Simulation summary

NaLa3I4 [P-3m1] by r2SCAN+rVV10 => volume of the conventional unit cell 259.4 Å³, number of atoms in the cell 8, volume per atom 32.43 Å³
LaHf2NbN4 [R-3m] by r2SCAN => unit-cell volume (hexagonal axes) 304.1 Å³, number of formula units Z 3